{"compound": "Lu1 P3 Pt7 Sr2", "space_group": "I-4m2, tetragonal", "method": "the Boltzmann equation for a metal (r²SCAN, scaled by Ziman's formula, with PBEsol's spin-orbit correction)", "electrical resistivity due to phonon scattering at 77 K in the Ziman approximation, using r2SCAN with any correction for spin-orbit interaction [μΩ-cm]": 12.13}
{"compound": "As1 Ni2 Sn1", "space_group": "Pmmn, orthorhombic", "system": "spin-orbit: if heavy", "method": "the Boltzmann equation for a metal (r²SCAN, scaled by Ziman's formula, with PBEsol's spin-orbit correction)", "electrical resistivity due to phonon scattering at 77 K in the Ziman approximation, using r2SCAN with any correction for spin-orbit interaction [μΩ-cm]": 3.77}